| Formula | Space group | Method | Result |
|---|---|---|---|
| La$_{23}$Mg$_{4}$Rh$_{7}$ | P6$_{3}$mc | r2SCAN | average net Bader charge per La atom 0.71 e; average net Bader charge per Mg atom -0.66 e; average net Bader charge per Rh atom -1.95 e |
| HfIr6Zn5 | Cmmm | r2SCAN | average net Bader charge per Hf atom 1.85 e; average net Bader charge per Ir atom -0.80 e; average net Bader charge per Zn atom 0.58 e |
| EuInN | P4/nmm | r2SCAN | average net Bader charge per Eu atom 1.52 e; average net Bader charge per In atom 0.17 e; average net Bader charge per N atom -1.68 e |
| cubic double perovskite Pb$_{2}$ScTaO$_{6}$ | - | r2SCAN | average net Bader charge per Pb atom 1.43 e; average net Bader charge per Sc atom 2.12 e; average net Bader charge per Ta atom 3.01 e; average net Bader charge per O atom -1.33 e |